monoclinic HfO2 in P2_1/c, monoclinic, La(Hf)–Zr(Hf) center / hybrid DFT (HSE06) / (+2/+1) level relative to the valence band maximum: 0.21 eV / (+2/+1) level's depth below the conduction band minimum: 5.48 eV / (+1/0) level relative to the valence band maximum: 0.31 eV / donor ionization energy (+1/0): 5.38 eV / acceptor ionization energy (0/-1): 0.74 eV / (0/-1) level's depth below the conduction band minimum: 4.95 eV